Au3RhSc4 [#47] by r²SCAN → bulk modulus 123 GPa
Bi3Sn2Au6Sb [#38], +0.8% uniaxial strain along [001] by r²SCAN → volume 24.5 Å³/atom
lithium strontium orthosilicate (Li2SrSiO4) [#121] by SevenNet-l3i5 (machine-learned potential) → volume 11.5 Å³/atom
ULuO4 [#166] by r2SCAN+U → sizes of spin moments (with spin-orbit coupling, U) 0.78 μB